DFT results

| formula | space group | system | method | result |
|---|---|---|---|---|
| tetragonal Ca₂Pt₄Ga₃Ge | No. 115 | - | r2SCAN | resistivity times mean free path along worst axis 35.4 ×10⁻¹⁶ Ω m² |
| tetragonal CoFeAlS₄ | No. 91 | - | r2SCAN | electrons per atom (filled shells, Co 3d) 7.7; band centre from the valence band top (filled shells, Co 3d) -1.98 eV; electrons per atom (filled shells, Fe 3d) 6.4; band centre from the valence band top (filled shells, Fe 3d) -3.22 eV; electrons per atom (filled shells, Al 3p) 1.7; electrons per atom (filled shells, S 3p) 4.7 |
| orthorhombic LaPd | No. 63 | - | r2SCAN | mean linear thermal expansion (100 K) 11.3 ppm/K; mean linear thermal expansion (200 K) 12.7 ppm/K; mean linear thermal expansion (400 K) 13.1 ppm/K; mean linear thermal expansion (500 K) 13.2 ppm/K; mean linear thermal expansion (700 K) 13.3 ppm/K |
| monoclinic AgMg₂InS₄ | No. 8 | T = 300 K | r2SCAN | lattice thermal conductivity (a) 1.4 W/(m K); lattice thermal conductivity (b) 2.7 W/(m K); lattice thermal conductivity (c) 1.8 W/(m K) |